## Ba2Pd4ZnSn3 in P-4m2
r²SCAN results
energy above hull: 46 meV/atom
cohesive energy: 3.87 eV/atom
states at Fermi level: 0.53 per eV per atom
unenhanced Sommerfeld coefficient: 12.6 mJ/(mol K²)
density: 7.83 g/cm³
formation energy with spin-orbit coupling: -0.695 eV/atom

## Al2CaIr2 in P4/mbm
r²SCAN results
energy above hull: 66 meV/atom
cohesive energy: 5.50 eV/atom
states at Fermi level: 0.26 per eV per atom
unenhanced Sommerfeld coefficient: 3.00 mJ/(mol K²)
density: 9.81 g/cm³
formation energy with spin-orbit coupling: -0.776 eV/atom

## MnCoZnGa in I-42m
r²SCAN results
energy above hull: 77 meV/atom
cohesive energy: 3.19 eV/atom
states at Fermi level: 0.35 per eV per atom
unenhanced Sommerfeld coefficient: 3.32 mJ/(mol K²)
density: 8.05 g/cm³

## Ga2Ge3Sr3 in Cmcm
r²SCAN results
energy above hull: 84 meV/atom
cohesive energy: 3.41 eV/atom
states at Fermi level: 0.20 per eV per atom
unenhanced Sommerfeld coefficient: 3.76 mJ/(mol K²)
density: 5.07 g/cm³

## BiCo2Ti8 in C2/m
r²SCAN results
energy above hull: 53 meV/atom
cohesive energy: 4.64 eV/atom
states at Fermi level: 0.81 per eV per atom
unenhanced Sommerfeld coefficient: 20.9 mJ/(mol K²)
density: 6.44 g/cm³
formation energy with spin-orbit coupling: -0.154 eV/atom

## La2InGa4Al3 in P-4m2
r²SCAN results
energy above hull: 64 meV/atom
cohesive energy: 3.72 eV/atom
states at Fermi level: 0.37 per eV per atom
unenhanced Sommerfeld coefficient: 8.7 mJ/(mol K²)
density: 5.81 g/cm³

## CuGa6Sr in P4/mmm
r²SCAN results
energy above hull: 0.0 meV/atom
cohesive energy: 3.18 eV/atom
states at Fermi level: 0.23 per eV per atom
unenhanced Sommerfeld coefficient: 4.40 mJ/(mol K²)
density: 6.26 g/cm³

## B2Fe5GaZr2 in P4/mbm
r²SCAN results
energy above hull: 202 meV/atom
cohesive energy: 5.25 eV/atom
states at Fermi level: 0.60 per eV per atom
unenhanced Sommerfeld coefficient: 14.2 mJ/(mol K²)
density: 7.46 g/cm³

## Al3Cu3Ni2 in P-62m
r²SCAN results
energy above hull: 83 meV/atom
cohesive energy: 4.32 eV/atom
states at Fermi level: 0.29 per eV per atom
unenhanced Sommerfeld coefficient: 5.44 mJ/(mol K²)
density: 6.56 g/cm³

## Ni2ZnGa in P4/mmm
r²SCAN results
energy above hull: 11 meV/atom
cohesive energy: 3.73 eV/atom
states at Fermi level: 0.65 per eV per atom
unenhanced Sommerfeld coefficient: 6.16 mJ/(mol K²)
density: 8.92 g/cm³

## AsSSb2Sr6 in P21/c
r2SCAN+rVV10 results
energy above hull: 108 meV/atom
cohesive energy: 3.75 eV/atom
states at Fermi level: 0.22 per eV per atom
unenhanced Sommerfeld coefficient: 5.2 mJ/(mol K²)
density: 4.07 g/cm³
formation energy with spin-orbit coupling: -1.407 eV/atom

## LaCr4C4 in I4/m
r²SCAN results
energy above hull: 26 meV/atom
cohesive energy: 5.47 eV/atom
states at Fermi level: 0.43 per eV per atom
unenhanced Sommerfeld coefficient: 9.18 mJ/(mol K²)
density: 6.31 g/cm³

## CaCoSn in P4/nmm
r2SCAN+rVV10 results
energy above hull: 180 meV/atom
cohesive energy: 3.89 eV/atom
states at Fermi level: 0.41 per eV per atom
unenhanced Sommerfeld coefficient: 2.88 mJ/(mol K²)
density: 5.30 g/cm³
formation energy with spin-orbit coupling: -0.335 eV/atom

## Ca4PuH10 in R-3m
r²SCAN results
energy above hull: 23 meV/atom
cohesive energy: 2.97 eV/atom
states at Fermi level: 0.04 per eV per atom
unenhanced Sommerfeld coefficient: 1.3 mJ/(mol K²)
density: 3.51 g/cm³
formation energy with spin-orbit coupling: -0.639 eV/atom

## SSnY2 in R3m
r²SCAN results
energy above hull: 138 meV/atom
cohesive energy: 5.07 eV/atom
states at Fermi level: 0.55 per eV per atom
unenhanced Sommerfeld coefficient: 5.20 mJ/(mol K²)
density: 5.48 g/cm³
formation energy with spin-orbit coupling: -1.453 eV/atom

## AgGa9Al2 in C2/m
r²SCAN results
energy above hull: 120 meV/atom
cohesive energy: 2.85 eV/atom
states at Fermi level: 0.34 per eV per atom
unenhanced Sommerfeld coefficient: 9.5 mJ/(mol K²)
density: 6.08 g/cm³

## NbNiPTa in P21/m
r²SCAN results
energy above hull: 37 meV/atom
cohesive energy: 6.38 eV/atom
states at Fermi level: 0.49 per eV per atom
unenhanced Sommerfeld coefficient: 4.60 mJ/(mol K²)
density: 10.52 g/cm³
formation energy with spin-orbit coupling: -0.769 eV/atom

## Br6CsCu2Li2 in P-1
r2SCAN+rVV10 results
energy above hull: 35 meV/atom
cohesive energy: 3.10 eV/atom
states at Fermi level: 0.21 per eV per atom
unenhanced Sommerfeld coefficient: 5.5 mJ/(mol K²)
density: 4.29 g/cm³

## InNZr2 in R-3m
r²SCAN results
energy above hull: 37 meV/atom
cohesive energy: 5.83 eV/atom
states at Fermi level: 0.42 per eV per atom
unenhanced Sommerfeld coefficient: 3.92 mJ/(mol K²)
density: 7.39 g/cm³
measured: InNZr2 (P63/mmc): density = 7.53 g/cm³ (theoretical density from lattice parameters)

## Ca5Ga2Ge in I4/mcm
r²SCAN results
energy above hull: 44 meV/atom
cohesive energy: 3.01 eV/atom
states at Fermi level: 0.64 per eV per atom
unenhanced Sommerfeld coefficient: 12.00 mJ/(mol K²)
density: 3.03 g/cm³

## HfNi4Sc in F-43m
r²SCAN results
energy above hull: 24 meV/atom
cohesive energy: 5.30 eV/atom
states at Fermi level: 0.68 per eV per atom
unenhanced Sommerfeld coefficient: 9.54 mJ/(mol K²)
density: 9.46 g/cm³
formation energy with spin-orbit coupling: -0.472 eV/atom

## BaMn4Se8 in R-3m
r2SCAN+rVV10 results
energy above hull: 74 meV/atom
cohesive energy: 3.82 eV/atom
states at Fermi level: 0.63 per eV per atom
unenhanced Sommerfeld coefficient: 19.2 mJ/(mol K²)
density: 4.62 g/cm³

## Hg11K3 in Immm
r²SCAN results
energy above hull: 9 meV/atom
cohesive energy: 0.78 eV/atom
states at Fermi level: 0.32 per eV per atom
unenhanced Sommerfeld coefficient: 10.4 mJ/(mol K²)
density: 9.36 g/cm³
formation energy with spin-orbit coupling: -0.241 eV/atom
measured: density = 10.13 g/cm³ (α-La3Al11 type, X-ray density from lattice parameters)

## BiIn4Se8Sn in R3m
r2SCAN+rVV10 results
energy above hull: 93 meV/atom
cohesive energy: 3.24 eV/atom
states at Fermi level: 0.18 per eV per atom
unenhanced Sommerfeld coefficient: 5.9 mJ/(mol K²)
density: 5.83 g/cm³
formation energy with spin-orbit coupling: -0.491 eV/atom